| Crystal | Symmetry | Case | Theory | Result |
|---|---|---|---|---|
| MgB9N | R-3m | - | DFT (r2SCAN) | Frohlich constant for electrons 1.06; stabilisation energy of the electron polaron 35 meV; effective mass of the electron polaron 0.52 mₑ; average energy of the polar longitudinal-optic modes 33 meV |
| β-Ga2O3 | C2/m | N on O's site next to S on O's site | hybrid DFT (HSE06) | (+3/+1) level relative to the valence band maximum 1.27 eV; (+3/+1) level's depth below the conduction band minimum 2.91 eV; (+1/-1) level relative to the valence band maximum 2.94 eV; (+1/-1) level's depth below the conduction band minimum 1.24 eV |
| AuGaSe2 | I-42d | - | DFT-PBEsol | lowest ω_opt(Γ) (< 0 if imaginary) -30.73 cm-1 |
| Ce4ThN5H4 | I-4 | - | DFT (r2SCAN) | Ce magnetic moment 0.22 μ_B |